DFT results

Crystal; Symmetry; Method; Result
S2 Sc2 Se1; Immm; r2SCAN meta-GGA; "Sc–S nearest-neighbor distance 2.56 angstrom; Sc–Se nearest-neighbor distance 2.70 angstrom"
BaRhIn5; P4/mmm; r2SCAN meta-GGA; "Rh–In nearest-neighbor distance 2.81 angstrom; Ba–In nearest-neighbor distance 3.39 angstrom"
Ce1 K4 Te8 Y3; R-3m; r2SCAN+rVV10; "Y–Te nearest-neighbor distance 3.10 angstrom; Ce–Te nearest-neighbor distance 3.18 angstrom; K–Te nearest-neighbor distance 3.44 angstrom"
Ce1 Cl6 Na2; R-3; r2SCAN+rVV10; "Ce–Cl nearest-neighbor distance 2.63 angstrom; Na–Cl nearest-neighbor distance 2.79 angstrom"
Li4BeI6; Cc; r2SCAN+rVV10; "Be–I nearest-neighbor distance 2.39 angstrom; Li–I nearest-neighbor distance 2.79 angstrom"
Na2Ni2MnO6; C2/m; r2SCAN+U; "Ni–O nearest-neighbor distance 1.88 angstrom; Mn–O nearest-neighbor distance 1.90 angstrom; Na–O nearest-neighbor distance 2.32 angstrom"
CaHfPt2As2; P63/mmc; r2SCAN meta-GGA; "Pt–As nearest-neighbor distance 2.49 angstrom; Hf–Pt nearest-neighbor distance 2.82 angstrom; Ca–As nearest-neighbor distance 3.04 angstrom"
Hf1 In1 O6 Ta1; P-31c; r2SCAN meta-GGA; "Ta–O nearest-neighbor distance 1.99 angstrom; Hf–O nearest-neighbor distance 2.08 angstrom; In–O nearest-neighbor distance 2.21 angstrom"
C28H28MnN6O12; P-1; r2SCAN+rVV10; Mn–O nearest-neighbor distance 2.15 angstrom
Cr1 Mo1 O6 Ta1; C2/c; r2SCAN+U; "Ta–O nearest-neighbor distance 1.94 angstrom; Cr–O nearest-neighbor distance 1.98 angstrom; Mo–O nearest-neighbor distance 2.03 angstrom"
CaAu2Zn3; C2/m; r2SCAN meta-GGA; "Au–Zn nearest-neighbor distance 2.54 angstrom; Ca–Au nearest-neighbor distance 3.18 angstrom"
stillwellite-type PrGeBO5; P31; r2SCAN meta-GGA; "B–O nearest-neighbor distance 1.45 angstrom; Ge–O nearest-neighbor distance 1.72 angstrom; Pr–O nearest-neighbor distance 2.40 angstrom"